First-principles data

Hf₂TiSe₂Te₄ in C2/m, #12, 2D sheet, 1 layer
functional: rVV10
cleavage energy: 0.4 J/m²

arsenic trioxide in C2, #5, 2D sheet, 1 layer
functional: PET-MAD-S 1.6+D3(BJ) (machine-learned potential)
cleavage energy: 0.2 J/m²